Computed values

compound; space group; system; theory; remark; result; expt.
zircon-type HfSiO4; -; -; r2SCAN+rVV10; -; net spin moment 0.00 μB/atom; -
Na2Mg2FeH8; Pbam; hole-type charge carriers; HSE06 + spin-orbit coupling; The holes are so heavy that they may hop rather than move in bands, which the calculation assumes; "thermoelectric power (TEP) at 300 K with doping of 1e+18 per cubic centimetre 731 μV/K; thermoelectric power (TEP) at 300 K with doping of 1e+19 per cubic centimetre 532 μV/K; thermoelectric power (TEP) at 300 K with doping of 1e+20 per cubic centimetre 336 μV/K; thermoelectric power (TEP) at 300 K with doping of 1e+21 per cubic centimetre 150 μV/K"; -
KHoBeF6; P2_1/m; -; DFT-r2SCAN; -; constant-volume specific heat (Cv, 298 K) 0.554 J g⁻¹ K⁻¹; -
GaAlNP; Pmc2_1; -; PET-OMAD-S (machine-learned potential); -; lowest zone-centre optic mode frequency (negative when imaginary) 101.8 cm-1; -
SrCuF6; R-3m; -; DFT-r2SCAN; "has imaginary modes; may be too low, without LO-TO splitting"; ω_max 598 cm-1; -
Hf2Zn2Al; Cmmm; -; DFT-r2SCAN; -; "Hf 5d projected DOS at the Fermi level (states/eV per Hf atom) 0.84; Zn 3d projected DOS at the Fermi level (states/eV per Zn atom) 0.019; Al 3p projected DOS at the Fermi level (states/eV per Al atom) 0.16"; -
Rb3Ag2PuCl9; C2/m; -; r2SCAN+U; -; "EFG Vzz (Ag) 1.00 ×10²¹ V/m²; η of the EFG at Ag 0.32"; -
KAuAl2Te4; I4_1/acd; -; DFT-HSE06; -; calculated minimum direct band gap 2.29 eV; -
Tb2HfS5; Pnma; -; DFT-r2SCAN; -; conduction-band effective mass 0.69 mₑ; -
orthorhombic BaSi2; Pnma; Si vacancy, site 4c at 0.41 0.25 0.59; r2SCAN with HSE06 band edges; -; "(1+/2+) level relative to the valence band maximum 0.26 eV; (1+/2+) level's depth below the conduction band minimum 1.02 eV; (0/1+) level relative to the valence band maximum 0.56 eV; donor ionization energy (0/1+) 0.72 eV"; -
ZrSn2; Fddd; -; DFT-r2SCAN; -; "ω_max 215 cm-1; average phonon frequency 130 cm-1; first-moment Debye temperature 250 K; width of the largest phonon bandgap 0 cm-1; energy of zero-point lattice vibrations 24.2 meV/atom; constant-volume specific heat (Cv, 298 K) 0.220 J g⁻¹ K⁻¹"; -
Be2Cd3SSe4; I-4m2; under biaxial strain of -3% in the (001) plane; DFT-HSE06; -; "calculated smallest valence-to-conduction band gap at the same k-point 1.870 eV; ΔE vs. the undeformed cell 10.15 meV/atom; avg. in-plane stress (+ = tension) -2.456 GPa"; -
interface between Pt(111) and fluorite-structured CaF2(111); -; -; r2SCAN+rVV10; this method failed a lab check: a work of adhesion's change between two substrates; "work of separation (WoS) 0.510 J/m2; work of adhesion (capped at twice the metal surface energy) 0.507 J/m2; equilibrium wetting angle θeq 139 degrees"; -
Rh5Ga3; Cmmm; -; DFT-r2SCAN; -; "4d-projected electron count per Rh site in the occupied bands 8.3; DOS-weighted average of E − EF over occupied Rh 4d states -2.61 eV; 4s-projected electron count per Ga site in the occupied bands 1.1; DOS-weighted average of E − EF over occupied Ga 4s states -7.43 eV; 4p-projected electron count per Ga site in the occupied bands 2.0; DOS-weighted average of E − EF over occupied Ga 4p states -4.09 eV"; -
Sc4CuAl; Cm; -; DFT-r2SCAN; -; "EFG Vzz (Cu) 5.07 ×10²¹ V/m²; η of the EFG at Cu 0.27; size of the Cu NMR quadrupolar coupling CQ 27.0 MHz; highest NQR transition frequency for Cu 13.6 MHz; EFG Vzz (Al) 2.68 ×10²¹ V/m²; η of the EFG at Al 0.71"; -
Ag2ZnCoF6; P2_1/c; -; r2SCAN+U; -; elastic modulus c46 -0.4 GPa; -
La4Ge3; I-43d; electrons; HSE06 + spin-orbit coupling; -; "peak τ-scaled power factor σS²/τ at 300 K 7.9 ×10¹⁰ W/(m K² s); peak τ-scaled power factor σS²/τ at 600 K 26 ×10¹⁰ W/(m K² s); peak τ-scaled power factor σS²/τ at 900 K 37 ×10¹⁰ W/(m K² s)"; -
La(SeO3)F; P21/m; holes; r2SCAN + spin-orbit coupling; -; "thermoelectric power (TEP) at 900 K with doping of 1e+18 per cubic centimetre 771 μV/K; thermoelectric power (TEP) at 900 K with doping of 1e+19 per cubic centimetre 573 μV/K; thermoelectric power (TEP) at 900 K with doping of 1e+20 per cubic centimetre 375 μV/K; thermoelectric power (TEP) at 900 K with doping of 1e+21 per cubic centimetre 181 μV/K"; -
CaSbO3; R-3; +3% shear deformation between [11-20] and [0001]; DFT-HSE06; -; "calculated smallest valence-to-conduction band gap at the same k-point 3.050 eV; median energy of optical excitations 7.964 eV; ΔE vs. the undeformed cell 2.284 meV/atom; τ_shear 1.776 GPa"; -
Cd2Si2AsP3; C2; -; evGW0 from r2SCAN; -; minimum vertical QP gap in eigenvalue-only self-consistent GW with fixed W (evGW0) 2.09 eV; -
Sc5IrPd2; I4/mcm; -; DFT-r2SCAN; -; "elastic modulus c11 140 GPa; elastic modulus c12 105 GPa; elastic modulus c13 77.6 GPa; elastic modulus c33 118 GPa; elastic modulus c44 19.3 GPa; elastic modulus c66 24.0 GPa"; -
γ-CuBr; F-43m; -; PBE0; of the electrons alone, at long wavelengths; "index of refraction (n) 2.03; birefringence Δn 0.000"; refractive index 2.12 (printed as n_e)
MgNi2AsP; Fmm2; -; PET-OMat-S (machine-learned potential); -; volume 14.6 Å³ per atom; -
Cu2CdSiTeSe3; Cm; Al on Si's site; r2SCAN with HSE06 band edges; -; "acceptor ionization energy (1−/0) 0.11 eV; (1−/0) level's depth below the conduction band minimum 1.27 eV"; -
ZnZr6N4; Cmcm; -; DFT-r2SCAN; -; "L* 78; CIELAB a* 1; yellowness (b*) 3; colour coordinate C* (CIELAB) 3"; -
Ba2SnTe3; C2/c; hole-type charge carriers; r2SCAN + spin-orbit coupling; -; "thermoelectric power (TEP) at 900 K with doping of 1e+18 per cubic centimetre 771 μV/K; thermoelectric power (TEP) at 900 K with doping of 1e+19 per cubic centimetre 573 μV/K; thermoelectric power (TEP) at 900 K with doping of 1e+20 per cubic centimetre 374 μV/K; thermoelectric power (TEP) at 900 K with doping of 1e+21 per cubic centimetre 172 μV/K"; -
NaLa2TaS6; R3; -; DFT-PBEsol; doubtful; conduction-band effective mass 1.31 mₑ; -
Fe2GeO4; Fd-3m; -; BLYP; -; net spin moment 1.14 μB/atom; -
Ru2In2Ga; P4/mbm; -; DFT-r2SCAN; -; "imaginary dielectric function ε2 (interband only) at 0.5 eV 18; imaginary dielectric function ε2 (interband only) at 0.75 eV 17; imaginary dielectric function ε2 (interband only) at 1 eV 22; imaginary dielectric function ε2 (interband only) at 1.25 eV 16; imaginary dielectric function ε2 (interband only) at 1.5 eV 10; imaginary dielectric function ε2 (interband only) at 2 eV 14"; -
TiCuAu; P6/mmm; -; DFT-PBEsol; -; volume 14.9 Å³ per atom; -
rock-salt CaS; Fm-3m; Ca 2p3/2 core level; DFT-HSE06; -; EB referred to the valence-band maximum (VBM) 344.00 eV; -
Ag3In(AsO4)2; C2/m; holes; r2SCAN + spin-orbit coupling; The undoped crystal's own electrons and holes change the coefficient by 10 μV/K or more up to 10¹⁸ per cm³ at 600 K and up to 10¹⁹ at 900 K, and the second set's often at heavier doping and lower temperature too. Those values, of which some even have their sign reversed, hang on the gap, and on giving electrons and holes the same relaxation time. r2SCAN usually makes a gap too narrow. HSE06 gives these bands a gap of 2.00 eV; "thermoelectric power (TEP) at 600 K with doping of 1e+18 per cubic centimetre 682 μV/K; thermoelectric power (TEP) at 600 K with doping of 1e+19 per cubic centimetre 580 μV/K; thermoelectric power (TEP) at 600 K with doping of 1e+20 per cubic centimetre 383 μV/K; thermoelectric power (TEP) at 600 K with doping of 1e+21 per cubic centimetre 184 μV/K"; -